Simulation summary

formula, symmetry, functional, computed VBM–CBM gap [eV]
CdCsAs, P4/nmm, evGW0@r²SCAN, 0.82